ordered BeGe0.5Si0.5N2 (space group No. 82); r²SCAN, harmonic, at constant volume; harmonic heat capacity CV at 298 K (r2SCAN) 54.0 J/(mol K)
ScBiO4 (space group No. 13); r²SCAN, harmonic, at constant volume; harmonic heat capacity CV at 298 K (r2SCAN) 115.8 J/(mol K)
Cs10Si4Te3 (space group No. 160); r²SCAN+rVV10, harmonic, at constant volume; harmonic heat capacity CV at 298 K (r2SCAN) 410 J/(mol K)
MoGeSi (space group No. 62); r²SCAN, harmonic, at constant volume; harmonic heat capacity CV at 298 K (r2SCAN) 66.6 J/(mol K)
KBa5PoB3O9 (space group No. 140); r²SCAN, harmonic, at constant volume; harmonic heat capacity CV at 298 K (r2SCAN) 359 J/(mol K)
MoNOF7 (space group P1); r²SCAN+rVV10, harmonic, at constant volume; harmonic heat capacity CV at 298 K (r2SCAN) 195 J/(mol K)
Ga3Li3As4O12 (space group No. 220); r²SCAN, harmonic, at constant volume; harmonic heat capacity CV at 298 K (r2SCAN) 416 J/(mol K)
Hf2B2N (space group No. 166); r²SCAN, harmonic, at constant volume; harmonic heat capacity CV at 298 K (r2SCAN) 88.0 J/(mol K)
cubic perovskite NbBaO3 (space group No. 221); r²SCAN, harmonic, at constant volume; harmonic heat capacity CV at 298 K (r2SCAN) 101.5 J/(mol K)
NbLi2Na2O4 (space group No. 13); r²SCAN+rVV10, harmonic, at constant volume; harmonic heat capacity CV at 298 K (r2SCAN) 179.1 J/(mol K)
ordered CsBaSb0.5P0.5 (space group No. 35), element: Ba; r²SCAN+rVV10, harmonic, at constant volume; harmonic heat capacity CV at 298 K (r2SCAN) 73.5 J/(mol K)
BeLiP (space group No. 194); r²SCAN, harmonic, at constant volume; harmonic heat capacity CV at 298 K (r2SCAN) 58.8 J/(mol K)